First-principles data

Task: estimate the DFT-PBEsol result for WTi₄C₅ (No. 160).
Answer: volume of the conventional unit cell (hexagonal axes) 335.6 Å³ and number of formula units Z 3

Task: estimate the DFT-PBE result for Sr4AlVO8 (C2/m).
Answer: unit cell volume (Z = 2) 369.0 Å³

Q: What does r2SCAN+rVV10 give for Sc3SeBr7 (P3m1)?
A: The unit cell volume is 315.4 Å³, the number of atoms in the cell is 11 and the volume per atom is 28.67 Å³.

Task: estimate the DFT-r2SCAN result for PoO₂ (polonium(IV) oxide) (No. 225).
Answer: unit cell volume (Z = 4) 162.1 Å³

Task: estimate the OFR2 result for Mo₂S₃ (molybdenum(III) sulfide) (No. 11).
Answer: unit-cell volume 163.2 Å³, number of formula units Z 2 and volume per atom 16.32 Å³

Q: What does DFT-r2SCAN give for W4O3TeF16 (P1)?
A: The unit cell volume (Z = 1) is 431.8 Å³.

Q: What does PET-OMat-S (machine-learned potential) give for Pt₇Ga (No. 225)?
A: The unit cell volume is 495.8 Å³, the number of atoms in the cell is 32 and the volume per atom is 15.49 Å³.

Task: estimate the PET-OMAD-S+D3(BJ) (machine-learned potential) result for PtCl₃I (No. 12).
Answer: unit cell volume (20 atoms) 457.5 Å³ and volume per atom 22.87 Å³

Task: estimate the MACE-MPA-0 (machine-learned potential) result for InGaAlP₃ (No. 8).
Answer: unit cell volume (12 atoms) 272.0 Å³ and volume per atom 22.67 Å³

Q: What does DFT (LDA) give for hexagonal germanium(IV) oxide?
A: The volume of the unit cell (Z = 3) is 115.0 Å³.

Task: estimate the DFT-r2SCAN result for Y3O4F (C2/m).
Answer: unit cell volume (96 atoms) 1298 Å³

Task: estimate the DFT-r2SCAN result for CaTa₄O₁₁ (No. 182).
Answer: unit cell volume 411.8 Å³, number of formula units Z 2 and volume per atom 12.87 Å³